Computed values

amorphous Sc0.4O0.6, interstitial Cl / DFT-HSE06 (remark: this method missed its lab check; a learned potential made the glass; only 2 of 6 sites gave a value) / trap level σ over sites (vertical transition -1 → 0, energies from Ev): 0.16 eV
amorphous In0.1429Ga0.1429Zn0.1429O0.5714, Fe-on-In substitution / DFT-HSE06 (remark: this method missed its lab check; a learned potential made the glass) / trap level σ over sites (vertical transition +1 → 0, energies from Ev): 0.27 eV / trap level σ over sites (vertical transition -1 → 0, energies from Ev): 0.17 eV
amorphous La0.1818Si0.1818O0.6364, interstitial F / DFT-HSE06 (remark: this method missed its lab check; a learned potential made the glass; only 3 of 6 sites gave a value) / trap level σ over sites (vertical transition 0 → -1, energies from Ev): 0.19 eV
amorphous Hf0.3333O0.6667, interstitial Cu / DFT-HSE06 (remark: this method missed its lab check; a learned potential made the glass) / trap level σ over sites (vertical transition +3 → +2, energies from Ev): 0.19 eV / trap level σ over sites (vertical transition +2 → +1, energies from Ev): 0.42 eV / trap level σ over sites (vertical transition +1 → +2, energies from Ev): 0.27 eV / trap level σ over sites (vertical transition 0 → +1, energies from Ev): 0.26 eV / trap level σ over sites (vertical transition 0 → -1, energies from Ev): 0.17 eV / trap level σ over sites (vertical transition -1 → 0, energies from Ev): 0.17 eV
amorphous Al0.25Si0.125O0.625, Hf-on-Al substitution / DFT-HSE06 (remark: this method missed its lab check; a learned potential made the glass; HSE06 spreads holes too much in silica; only 2 of 6 sites gave a value) / trap level σ over sites (vertical transition +1 → 0, energies from Ev): 0.35 eV